Calculated properties

formula & symmetry & system & method & remark & result \\
\hline
Ca4(CN2)N2 & Pnma & electrons & r2SCAN + spin-orbit coupling & - & thermopower S with 1e+18 carriers/cm³ at room temperature -424 μV/K; thermopower S with 1e+19 carriers/cm³ at room temperature -232 μV/K; thermopower S with 1e+20 carriers/cm³ at room temperature -81 μV/K \\
trigonal H6 Mg1 Sr2 & #164 & holes & r2SCAN + spin-orbit coupling & - & thermopower S with 1e+18 carriers/cm³ at room temperature 610 μV/K; thermopower S with 1e+19 carriers/cm³ at room temperature 413 μV/K; thermopower S with 1e+20 carriers/cm³ at room temperature 222 μV/K; thermopower S with 1e+21 carriers/cm³ at room temperature 58 μV/K \\
monoclinic In1 O4 Sb1 & #14 & holes & r2SCAN + spin-orbit coupling & - & thermopower S with 1e+18 carriers/cm³ at room temperature 568 μV/K; thermopower S with 1e+19 carriers/cm³ at room temperature 372 μV/K; thermopower S with 1e+20 carriers/cm³ at room temperature 187 μV/K; thermopower S with 1e+21 carriers/cm³ at room temperature 64 μV/K \\
cubic K$_{3}$AlF$_{6}$ & - & holes & r2SCAN + spin-orbit coupling & The holes are so heavy that they may hop rather than move in bands, which the calculation assumes & thermopower S with 1e+18 carriers/cm³ at room temperature 851 μV/K; thermopower S with 1e+19 carriers/cm³ at room temperature 653 μV/K; thermopower S with 1e+20 carriers/cm³ at room temperature 454 μV/K; thermopower S with 1e+21 carriers/cm³ at room temperature 256 μV/K \\
Bi4As2S3 & P-3m1 & electrons & HSE06 + spin-orbit coupling & - & thermopower S with 1e+19 carriers/cm³ at room temperature -135 μV/K; thermopower S with 1e+20 carriers/cm³ at room temperature -65 μV/K \\
β-KSiH$_{3}$ & - & holes & r2SCAN + spin-orbit coupling & - & thermopower S with 1e+18 carriers/cm³ at room temperature 663 μV/K; thermopower S with 1e+19 carriers/cm³ at room temperature 465 μV/K; thermopower S with 1e+20 carriers/cm³ at room temperature 267 μV/K; thermopower S with 1e+21 carriers/cm³ at room temperature 78 μV/K \\
BeSnAsP & I212121 & holes & HSE06 + spin-orbit coupling & - & thermopower S with 1e+18 carriers/cm³ at room temperature 346 μV/K; thermopower S with 1e+19 carriers/cm³ at room temperature 184 μV/K; thermopower S with 1e+20 carriers/cm³ at room temperature 95 μV/K; thermopower S with 1e+21 carriers/cm³ at room temperature 36 μV/K \\
trigonal B2 F2 O3 Pb1 & #157 & electrons & HSE06 + spin-orbit coupling & - & thermopower S with 1e+18 carriers/cm³ at room temperature -667 μV/K; thermopower S with 1e+19 carriers/cm³ at room temperature -469 μV/K; thermopower S with 1e+20 carriers/cm³ at room temperature -275 μV/K; thermopower S with 1e+21 carriers/cm³ at room temperature -112 μV/K \\